Calculated properties

We ran r2SCAN+rVV10 on orthorhombic Bi₃ScSr (space group Pbcm) and found that its unit cell volume is 630.2 Å³ and its number of formula units Z is 4. We ran rVV10 on monoclinic Sn₃V₂S₁₀ (space group C2/m) and found that its unit cell volume (Z = 2) is 658.4 Å³. We ran DFT-r2SCAN on monoclinic CoY₄Si₂ (space group Pm) and found that its unit cell volume (Z = 3) is 486.8 Å³. When rhombohedral Gd₂B (space group R3̄m) is calculated with DFT-HSE06, the unit cell volume (hexagonal axes) is 232.4 Å³ and the number of atoms in the cell is 9. When tetragonal SnNiRu₂ (space group P4/mmm) is calculated with DFT (LDA), the unit cell volume (4 atoms) is 55.18 Å³ and the volume per atom is 13.80 Å³. We ran r2SCAN-L on orthorhombic CdBe₂Se₂Te (space group Cmc2₁) and found that its unit cell volume is 532.1 Å³ and its number of formula units Z is 4. When HfSnO4 (space group P21/c) is calculated with DFT-r2SCAN, the unit cell volume is 147.6 Å³ and the number of formula units Z is 2. We ran PET-OMAD-S (machine-learned potential) on hexagonal Li₆AsSb (space group P6̄m2) and found that its unit cell volume is 140.2 Å³ and its number of formula units Z is 1.